Formula; Symmetry; Method; Remark; Result; measured
UPuO5; C2/c; r2SCAN+U; -; "energy above the hull (EAH) 78 meV atom⁻¹; mass density 8.30 g/cm^3"; -
C2H2Cl2Cu2N3; No. 52; r2SCAN+rVV10; -; "energy above the hull (EAH) 143 meV atom⁻¹; cohesive energy (E_coh) 4.36 eV atom⁻¹; mass density 3.12 g/cm^3"; -
C6H8Cl8N4Pt; Pnnm; r2SCAN+rVV10; -; "energy above the hull (EAH) 136 meV atom⁻¹; cohesive energy (E_coh) 4.10 eV atom⁻¹; mass density 2.59 g/cm^3; DFT+SOC formation energy -0.374 eV atom⁻¹"; -
CsVO2(NO3)2; No. 19; r2SCAN; -; "energy above the hull (EAH) 0.0 meV atom⁻¹; cohesive energy (E_coh) 4.38 eV atom⁻¹; mass density 2.87 g/cm^3"; -
K5CoO2Te; No. 123; r2SCAN+rVV10; -; "energy above the hull (EAH) 0.0 meV atom⁻¹; cohesive energy (E_coh) 3.24 eV atom⁻¹; mass density 2.71 g/cm^3; DFT+SOC formation energy -1.259 eV atom⁻¹"; -
C8H6ClF3N2O4; No. 2; r2SCAN+rVV10; -; "energy above the hull (EAH) 521 meV atom⁻¹; cohesive energy (E_coh) 4.59 eV atom⁻¹; mass density 1.88 g/cm^3"; -
CeNCl; No. 129; r2SCAN; -; "energy above the hull (EAH) 0.0 meV atom⁻¹; cohesive energy (E_coh) 5.51 eV atom⁻¹; mass density 5.78 g/cm^3"; -
CuCdRhF6; No. 102; r2SCAN; -; "energy above the hull (EAH) 106 meV atom⁻¹; cohesive energy (E_coh) 3.62 eV atom⁻¹; mass density 5.49 g/cm^3"; -
Fr2PbCl4; I4/mmm; r2SCAN+rVV10; -; "energy above the hull (EAH) 17 meV atom⁻¹; mass density 4.79 g/cm^3; DFT+SOC formation energy -1.877 eV atom⁻¹"; -
RbSn2Cl5; I4/mcm; r2SCAN+rVV10; -; "energy above the hull (EAH) 0.0 meV atom⁻¹; cohesive energy (E_coh) 3.32 eV atom⁻¹; mass density 3.70 g/cm^3; DFT+SOC formation energy -1.522 eV atom⁻¹"; -
C12H9Br2NO2S; No. 2; r2SCAN+rVV10; -; "energy above the hull (EAH) 306 meV atom⁻¹; cohesive energy (E_coh) 4.92 eV atom⁻¹; mass density 2.08 g/cm^3"; -
Na5AgGe2S7; No. 15; r2SCAN; -; "energy above the hull (EAH) 0.0 meV atom⁻¹; cohesive energy (E_coh) 3.41 eV atom⁻¹; mass density 2.92 g/cm^3"; Na5AgGe2S7 (monoclinic): density = 2.912 g/cm³ (calculated from X-ray cell)
CsAl(NH2)4; No. 85; r2SCAN+rVV10; -; "energy above the hull (EAH) 0.0 meV atom⁻¹; cohesive energy (E_coh) 3.63 eV atom⁻¹; mass density 2.61 g/cm^3"; -
Fr2PbS2; No. 14; r2SCAN+rVV10; -; "energy above the hull (EAH) 0.0 meV atom⁻¹; mass density 6.06 g/cm^3; DFT+SOC formation energy -1.006 eV atom⁻¹"; -
C14H12O5; No. 2; r2SCAN+rVV10; -; "energy above the hull (EAH) 216 meV atom⁻¹; cohesive energy (E_coh) 5.17 eV atom⁻¹; mass density 1.54 g/cm^3"; -
Bi2Sn2S5; No. 164; r2SCAN+rVV10; -; "energy above the hull (EAH) 58 meV atom⁻¹; cohesive energy (E_coh) 3.47 eV atom⁻¹; mass density 5.94 g/cm^3; DFT+SOC formation energy -0.355 eV atom⁻¹"; -
KSnBrF2; No. 11; r2SCAN+rVV10; -; "energy above the hull (EAH) 19 meV atom⁻¹; cohesive energy (E_coh) 3.79 eV atom⁻¹; mass density 3.89 g/cm^3; DFT+SOC formation energy -2.255 eV atom⁻¹"; -
NaTiI4; No. 10; r2SCAN+U+rVV10; -; "energy above the hull (EAH) 20 meV atom⁻¹; mass density 4.48 g/cm^3; DFT+SOC formation energy -1.079 eV atom⁻¹"; -
CaPbCoF6; No. 163; r2SCAN+U; -; "energy above the hull (EAH) 67 meV atom⁻¹; mass density 4.91 g/cm^3; DFT+SOC formation energy -2.955 eV atom⁻¹"; -
C10H4I2; No. 14; r2SCAN+rVV10; -; "energy above the hull (EAH) 493 meV atom⁻¹; cohesive energy (E_coh) 5.17 eV atom⁻¹; mass density 2.59 g/cm^3; DFT+SOC formation energy 0.415 eV atom⁻¹"; -
Cs2PbGeO4; Pmmn; r2SCAN; -; "energy above the hull (EAH) 39 meV atom⁻¹; cohesive energy (E_coh) 4.12 eV atom⁻¹; mass density 5.90 g/cm^3; DFT+SOC formation energy -1.658 eV atom⁻¹"; -
Fe2OF3; No. 38; r2SCAN+U; -; "energy above the hull (EAH) 29 meV atom⁻¹; mass density 4.40 g/cm^3"; -
Pm5SmN6; No. 12; r2SCAN; 4f levels left out; "energy above the hull (EAH) 0.0 meV atom⁻¹; mass density 8.03 g/cm^3"; -
LiMn(AsO4)(CO3); P21; r2SCAN+U; -; "energy above the hull (EAH) 50 meV atom⁻¹; mass density 3.10 g/cm^3"; -